Calculated properties

K4Np3ZrS8 (space group R-3m) | r²SCAN+rVV10 | volume of the conventional unit cell (hexagonal axes): 1234 Å³ | number of atoms in the cell: 48 | volume per atom: 25.70 Å³
Ga8Si3GeO4 (space group #5) | PBEsol | volume of the conventional unit cell: 531.7 Å³ | number of atoms in the cell: 32 | volume per atom: 16.62 Å³